{"compound": "orthorhombic Ta7Ge", "space_group": "#69", "method": "PET-OMat-S (machine-learned potential)", "conventional cell volume [Å³]": 575.0, "number of atoms in the cell": 32}
{"compound": "trigonal BeCd2Te3", "space_group": "#156", "method": "MS0", "conventional cell volume [Å³]": 366.0, "number of atoms in the cell": 12, "volume per atom [Å³]": 30.50}
{"compound": "tetragonal NiAuSn4", "space_group": "#123", "method": "DFT (LDA)", "conventional cell volume (6 atoms) [Å³]": 130.5}
{"compound": "tetragonal Cs2SrH4", "space_group": "#139", "method": "PET-MAD-S 1.6+D3(BJ) (machine-learned potential)", "conventional cell volume [Å³]": 359.6, "number of atoms in the cell": 14, "volume per atom [Å³]": 25.69}
{"compound": "monoclinic BaNi2As2", "space_group": "#12", "method": "DFT-PBE", "conventional cell volume (Z = 2) [Å³]": 203.4}
{"compound": "tetragonal TeBr4", "space_group": "#141", "method": "PET-MAD-S 1.6+D3(BJ) (machine-learned potential)", "conventional cell volume [Å³]": 2724, "number of atoms in the cell": 80}
{"compound": "cubic PdCo3", "space_group": "#225", "method": "PET-OMat-S (machine-learned potential)", "conventional cell volume (Z = 4) [Å³]": 197.0}
{"compound": "tetragonal Ca6SnGeO2", "space_group": "#139", "method": "DFT-PBEsol", "conventional cell volume [Å³]": 422.9, "number of atoms in the cell": 20}
{"compound": "tetragonal NbNiGe", "space_group": "#129", "method": "optB86b-vdW", "conventional cell volume (6 atoms) [Å³]": 86.79}
{"compound": "1T-PtS2", "space_group": "#164", "method": "rev-vdW-DF2", "conventional cell volume (Z = 1) [Å³]": 54.40}
{"compound": "triclinic Ag5Al4", "space_group": "#2", "method": "DFT-PBEsol", "conventional cell volume [Å³]": 145.3, "number of formula units Z": 1, "volume per atom [Å³]": 16.14}
{"compound": "orthorhombic CdTi2O5", "space_group": "#63", "method": "HSEsol", "conventional cell volume (Z = 4) [Å³]": 454.7}
{"compound": "orthorhombic Ga3AlN2P2", "space_group": "#35", "method": "DFT-PBEsol", "conventional cell volume [Å³]": 243.6, "number of formula units Z": 2, "volume per atom [Å³]": 15.23}
{"compound": "orthorhombic Cd2HgZnSe3S", "space_group": "#25", "method": "Stillinger-Weber (force field)", "conventional cell volume (8 atoms) [Å³]": 205.5}
{"compound": "orthorhombic Sn2GePb5", "space_group": "#25", "method": "DFT-PBE", "conventional cell volume [Å³]": 310.6, "number of atoms in the cell": 8, "volume per atom [Å³]": 38.83}
{"compound": "Hf2Si2PI", "space_group": "P4mm", "method": "DFT-PBE", "conventional cell volume (Z = 1) [Å³]": 120.2}
{"compound": "orthorhombic CsKPdCl4", "space_group": "#47", "method": "PET-MAD-S 1.6 (machine-learned potential)", "conventional cell volume (7 atoms) [Å³]": 231.9, "volume per atom [Å³]": 33.13}
{"compound": "Ge2Si", "space_group": "C2/m", "method": "GFN1-xTB (tight binding)", "conventional cell volume [Å³]": 282.3, "number of formula units Z": 4, "volume per atom [Å³]": 23.53}
{"compound": "cubic NpRu2Si", "space_group": "#225", "method": "DFT-r2SCAN", "conventional cell volume [Å³]": 256.2, "number of formula units Z": 4}
{"compound": "triclinic C14H14N4O6", "space_group": "#2", "method": "r2SCAN+rVV10", "conventional cell volume [Å³]": 325.4, "number of formula units Z": 1, "volume per atom [Å³]": 8.563}
{"compound": "rock-salt SrO", "space_group": "#225", "method": "SCAN", "conventional cell volume (8 atoms) [Å³]": 137.3}
{"compound": "MgPt3Sn5", "space_group": "Imm2", "method": "DFT-r2SCAN", "conventional cell volume (Z = 2) [Å³]": 394.2}
{"compound": "K2CdSnS4", "space_group": "C2", "method": "WC", "conventional cell volume [Å³]": 449.6, "number of atoms in the cell": 16, "volume per atom [Å³]": 28.10}
{"compound": "hexagonal Zr3Rh2NiGa3", "space_group": "#189", "method": "DFT-PBEsol", "conventional cell volume (9 atoms) [Å³]": 145.1}